First-principles data

* MgZn₄Al (F-43m): DFT-r2SCAN interband contribution to ε_2 at 0.5 eV 133, interband contribution to ε_2 at 0.75 eV 198, interband contribution to ε_2 at 1 eV 89, interband contribution to ε_2 at 1.25 eV 63, interband contribution to ε_2 at 1.5 eV 45, interband contribution to ε_2 at 2 eV 18
* Ca₆RhGa₂ (P-62m): DFT-r2SCAN interband contribution to ε_2 at 3 eV 4.9, interband contribution to ε_2 at 5 eV 4.2
* BaCa2Ga2Al3 (P63/mmc): DFT-r2SCAN interband contribution to ε_2 at 0.5 eV 23, interband contribution to ε_2 at 0.75 eV 36, interband contribution to ε_2 at 1 eV 45, interband contribution to ε_2 at 1.25 eV 32, interband contribution to ε_2 at 1.5 eV 24, interband contribution to ε_2 at 2 eV 22
* Zr4IrPt (P4/mcc): DFT-r2SCAN interband contribution to ε_2 at 0.5 eV 108, interband contribution to ε_2 at 0.75 eV 74, interband contribution to ε_2 at 1 eV 42, interband contribution to ε_2 at 1.25 eV 39, interband contribution to ε_2 at 1.5 eV 29, interband contribution to ε_2 at 2 eV 21
* K₈BaSe₆ (I-42m): r2SCAN+rVV10 interband contribution to ε_2 at 3 eV 0.04, interband contribution to ε_2 at 5 eV 4.7
* TaCoIrZn (F-43m): DFT-r2SCAN interband contribution to ε_2 at 0.5 eV 36, interband contribution to ε_2 at 0.75 eV 29, interband contribution to ε_2 at 1 eV 17, interband contribution to ε_2 at 1.25 eV 12, interband contribution to ε_2 at 1.5 eV 17, interband contribution to ε_2 at 2 eV 18
* Ta3Nb2 (I4/mmm): DFT-r2SCAN interband contribution to ε_2 at 0.5 eV 12, interband contribution to ε_2 at 0.75 eV 6.0, interband contribution to ε_2 at 1 eV 6.5, interband contribution to ε_2 at 1.25 eV 8.3, interband contribution to ε_2 at 1.5 eV 8.5, interband contribution to ε_2 at 2 eV 8.6
* Pd₅AgAu₄ (P4/mmm): DFT-r2SCAN interband contribution to ε_2 at 3 eV 12, interband contribution to ε_2 at 5 eV 4.9
* PrYbSe₃ (Cmcm): r2SCAN+rVV10 interband contribution to ε_2 at 3 eV 2.2, interband contribution to ε_2 at 5 eV 11
* Mg₃Pd₂AuGa₃ (P-62m): DFT-r2SCAN interband contribution to ε_2 at 0.5 eV 77, interband contribution to ε_2 at 0.75 eV 61, interband contribution to ε_2 at 1 eV 52, interband contribution to ε_2 at 1.25 eV 36, interband contribution to ε_2 at 1.5 eV 35, interband contribution to ε_2 at 2 eV 15
* Mg₆Al₇ (R-3m): DFT-r2SCAN interband contribution to ε_2 at 0.5 eV 205, interband contribution to ε_2 at 0.75 eV 104, interband contribution to ε_2 at 1 eV 78, interband contribution to ε_2 at 1.25 eV 58, interband contribution to ε_2 at 1.5 eV 42, interband contribution to ε_2 at 2 eV 20
* NiRhPt2 (Cmmm): DFT-r2SCAN interband contribution to ε_2 at 3 eV 11, interband contribution to ε_2 at 5 eV 5.0
* Sc₅ZrAl₆ (Immm): DFT-r2SCAN interband contribution to ε_2 at 3 eV 13, interband contribution to ε_2 at 5 eV 5.0
* SrYAl (Cmcm): DFT-r2SCAN interband contribution to ε_2 at 0.5 eV 23, interband contribution to ε_2 at 0.75 eV 27, interband contribution to ε_2 at 1 eV 22, interband contribution to ε_2 at 1.25 eV 19, interband contribution to ε_2 at 1.5 eV 15, interband contribution to ε_2 at 2 eV 14
* Mg₄Sn₃ (Immm): DFT-r2SCAN interband contribution to ε_2 at 0.5 eV 101, interband contribution to ε_2 at 0.75 eV 61, interband contribution to ε_2 at 1 eV 30, interband contribution to ε_2 at 1.25 eV 20, interband contribution to ε_2 at 1.5 eV 16, interband contribution to ε_2 at 2 eV 28
* Rh₃PtGe₂ (Pmc2₁): DFT-r2SCAN interband contribution to ε_2 at 0.5 eV 58, interband contribution to ε_2 at 0.75 eV 47, interband contribution to ε_2 at 1 eV 40, interband contribution to ε_2 at 1.25 eV 39, interband contribution to ε_2 at 1.5 eV 33, interband contribution to ε_2 at 2 eV 21
* La₂Cu₃AuGe₄ (P-4m2): DFT-r2SCAN interband contribution to ε_2 at 3 eV 13, interband contribution to ε_2 at 5 eV 7.4
* YNi₃Al₉ (R32): DFT-r2SCAN interband contribution to ε_2 at 3 eV 24, interband contribution to ε_2 at 5 eV 8.4
* RhPdPt (P3m1): DFT-r2SCAN interband contribution to ε_2 at 0.5 eV 152, interband contribution to ε_2 at 0.75 eV 93, interband contribution to ε_2 at 1 eV 64, interband contribution to ε_2 at 1.25 eV 43, interband contribution to ε_2 at 1.5 eV 31, interband contribution to ε_2 at 2 eV 22
* ZrRh₂Ag (P4/mmm): DFT-r2SCAN interband contribution to ε_2 at 0.5 eV 24, interband contribution to ε_2 at 0.75 eV 28, interband contribution to ε_2 at 1 eV 26, interband contribution to ε_2 at 1.25 eV 15, interband contribution to ε_2 at 1.5 eV 13, interband contribution to ε_2 at 2 eV 31
* Sn4Bi (R-3m): r2SCAN+rVV10 interband contribution to ε_2 at 3 eV 10, interband contribution to ε_2 at 5 eV 1.3
* LaRhCuAl₅ (Imm2): DFT-r2SCAN interband contribution to ε_2 at 0.5 eV 48, interband contribution to ε_2 at 0.75 eV 44, interband contribution to ε_2 at 1 eV 37, interband contribution to ε_2 at 1.25 eV 23, interband contribution to ε_2 at 1.5 eV 24, interband contribution to ε_2 at 2 eV 24
* Ag₂ZnIn₂ (C2/c): DFT-r2SCAN interband contribution to ε_2 at 0.5 eV 123, interband contribution to ε_2 at 0.75 eV 80, interband contribution to ε_2 at 1 eV 57, interband contribution to ε_2 at 1.25 eV 42, interband contribution to ε_2 at 1.5 eV 33, interband contribution to ε_2 at 2 eV 18
* La₂AgSi₃ (Fmmm): DFT-r2SCAN interband contribution to ε_2 at 0.5 eV 47, interband contribution to ε_2 at 0.75 eV 24, interband contribution to ε_2 at 1 eV 22, interband contribution to ε_2 at 1.25 eV 22, interband contribution to ε_2 at 1.5 eV 22, interband contribution to ε_2 at 2 eV 19